First-principles data

Au$_{2}$Pd$_{3}$Pr (space group P6/mmm) by r2SCAN meta-GGA (remark: 4f moments left out) => net magnetic moment 0.00 μB/formula unit
trigonal Sc$_{2}$MoC$_{2}$N (space group #164) by r2SCAN meta-GGA => total magnetic moment 0.00 μB per formula unit
trigonal Ni$_{2}$CuAgSn$_{4}$ (space group #164) by r2SCAN meta-GGA => net magnetic moment 0.00 μB per formula unit
hexagonal Fe$_{2}$Ga (space group #194) by r2SCAN meta-GGA => total spin moment per formula unit 5.19 μB
rhombohedral La$_{2}$ThB$_{6}$C$_{3}$ (space group #166) by r2SCAN+rVV10 => net magnetic moment 0.00 μB per formula unit
monoclinic Li$_{2}$Ca$_{6}$Mg$_{3}$ZrS$_{12}$ (space group #12) by r2SCAN meta-GGA => magnetic moment 0.00 μB per formula unit
ilmenite FeTiO$_{3}$ by PBE0 => total spin moment 4.0 μB/formula unit
orthorhombic Gd$_{4}$GaSbS$_{9}$ (space group #41) by revPBE+D3 => net moment per formula unit 0.00 μB
rhombohedral FeSn(BO$_{3}$)$_{2}$ (space group #148) by r2SCAN+U => magnetic moment 0.00 μB per formula unit
tetragonal Mn$_{2}$NiAu (space group #123) by DFT (PBE) (remark: another spin order may be lower) => total spin moment 8.50 μB/formula unit
CoSiTe4 (space group P2/m) by r2SCAN+rVV10 => magnetic moment 0.00 μB/formula unit
monoclinic CuPdSn$_{2}$S$_{6}$ (space group #8) by r2SCAN+rVV10 (remark: another spin order may be lower) => magnetic moment 0.97 μB/formula unit
rhombohedral Fe$_{3}$IrSi$_{4}$ (space group #146) by rMS-RPBEl (remark: other calculations of this phase find no net moment) => net magnetic moment 2.77 μB per formula unit
cubic Rb$_{2}$TlRuF$_{6}$ (space group #225) by DFT (PBEsol) (remark: another spin order may be lower) => net moment 1.0 μB/formula unit
tetragonal TiCrBe$_{2}$ (space group #123) by r2SCAN meta-GGA => magnetic moment 1.46 μB per formula unit
CsErSe₂ (space group R3̄m) by r2SCAN+rVV10 (remark: 4f moments left out) => net magnetic moment 0.00 μB per formula unit
orthorhombic BaSrAu$_{2}$As$_{2}$ (space group #58) by r2SCAN meta-GGA => total magnetic moment per formula unit 0.00 μB
Ba4O3 (space group Cmcm) by r2SCAN meta-GGA (remark: the magnetic order is undecided) => magnetic moment 1.00 μB/formula unit
Mn(N2H4)(SO4) (space group Pccn) by r2SCAN meta-GGA => magnetic moment 0.00 μB per formula unit
TaRu3 (space group Pm-3m) by DFT (PBEsol) => total spin moment 0.00 μB/formula unit
tetragonal Ti$_{2}$Ni$_{2}$In (space group #127) by r2SCAN meta-GGA => magnetic moment per formula unit 0.00 μB
orthorhombic Rb$_{2}$CoSe$_{2}$ (space group #72) by HSE03 (remark: not the ground state) => total magnetization per formula unit 3.0 μB
cubic Ru$_{5}$Cu$_{3}$ (space group #229) by DFT (PBEsol) (remark: another spin order may be lower) => magnetic moment 2.88 μB/formula unit
In2MoS2 (space group R-3m) by vdW-DF-cx => magnetic moment 0.00 μB per formula unit
trigonal LiNdCu$_{2}$P$_{2}$ (space group #164) by r2SCAN meta-GGA (remark: 4f moments left out) => total magnetic moment 0.00 μB/formula unit
tetragonal LaFe$_{2}$Ge$_{2}$ (space group #139) by r2SCAN meta-GGA => magnetic moment 5.43 μB/formula unit
CdAl2F8 (space group P42/n) by r2SCAN+rVV10 => total magnetization per formula unit 0.00 μB
MnCo4 (space group I4/m) by HSE06 hybrid DFT (remark: another spin order may be lower) => total magnetic moment 11.35 μB per formula unit
monoclinic LaGaSe$_{2}$ (space group #6) by HSE06 hybrid DFT => magnetic moment 0.00 μB per formula unit
tetragonal LiNdS$_{2}$ (space group #141) by r2SCAN+rVV10 (remark: 4f moments left out) => magnetic moment per formula unit 0.00 μB
monoclinic Co$_{2}$Al$_{3}$F$_{15}$ (space group #10) by r2SCAN+U => total magnetization per formula unit 0.00 μB
triclinic Sm$_{2}$MnRhO$_{6}$ (space group #2) by r2SCAN meta-GGA (remark: 4f moments left out) => magnetic moment 0.00 μB/formula unit